| Formula | Symmetry | Functional | Result |
|---|---|---|---|
| Ge2ON2 | C2/m | r²SCAN | cell volume (20 atoms) 205.0 Å³ |
| Zr2N | P42/mnm | r2SCAN+rVV10 | cell volume (6 atoms) 96.24 Å³; volume per atom 16.04 Å³ |